Calculated properties

r²SCAN+rVV10 with HSE06 band edges gives a fluorine-on-selenium substitution in magnesium cadmium zinc selenide (Mg2CdZnSe4) (I-42m, tetragonal) (under the most favorable growth conditions for the defect) a formation energy E_f of the defect with charge +1 for a Fermi level at the top of the valence band of -0.17 eV, a formation energy E_f of the defect with charge 0 for a Fermi level at the top of the valence band of 2.29 eV and a formation energy E_f of the defect with charge -1 for a Fermi level at the top of the valence band of 4.13 eV.

rVV10 gives gold aluminum selenide (AuAlSe2) (P-4m2, tetragonal) a formation energy from the elements of -0.26 eV per atom.